Simulation summary

r²SCAN predicts that Sc3WN5 in P1 has a calculated density of 5.84 g/cc and a cohesive energy of 6.41 eV/atom.
r²SCAN predicts that monoclinic MgLi2SiTe3Se in Pc has a calculated density of 3.77 g/cc, an energy relative to competing phases of 8 meV per atom and a cohesive energy of 3.21 eV/atom.
r2SCAN+U predicts that triclinic Mn4CaO8 in P-1 has a calculated density of 3.91 g/cc and an energy relative to competing phases of 43 meV per atom.
r²SCAN gives hexagonal CeHSe in P63/mmc a calculated density of 6.40 g/cc.
r2SCAN+U predicts that NiInO3 in Pnma has a calculated density of 7.24 g/cc, an energy relative to competing phases of 68 meV per atom and a total DOS at the Fermi energy of 0.14 per eV per atom.
r²SCAN predicts that monoclinic HgP in C2/m has a calculated density of 7.75 g/cc, an energy relative to competing phases of 83 meV per atom and a cohesive energy of 1.85 eV/atom.
r²SCAN predicts that a-Co57Cr30B13 (remark: a learned potential made the glass) has a mass density (ρ) of 7.77 g/cc.
r²SCAN gives NbMoNi6 in P-6m2 (1 + 1 superlattice) a calculated density of 9.511 g/cc, a mean nearest-neighbor separation of 2.502 Å, an a-axis lattice constant of 5.057 Å, a c-axis lattice parameter of 4.266 Å, a mean nearest-neighbour (NN) distance of molybdenum for a coordination number of 12 of 2.557 Å and a mean nearest-neighbour (NN) distance of niobium for a coordination number of 12 of 2.568 Å.
r2SCAN+U predicts that monoclinic BiCoO5P in P21/c has a calculated density of 6.13 g/cc and an energy relative to competing phases of -16 meV per atom.
r²SCAN gives Ba2PuTaO6 in C2/m a calculated density of 8.40 g/cc.
r2SCAN+rVV10 gives cubic HoLiS2 in Fd-3m a calculated density of 4.91 g/cc and an energy relative to competing phases of -60 meV per atom.
r²SCAN predicts that MgNb3Fe8 in P3m1 has a calculated density of 7.60 g/cc, an energy relative to competing phases of 36 meV per atom, a cohesive energy of 4.85 eV/atom and a total DOS at the Fermi energy of 0.85 per eV per atom.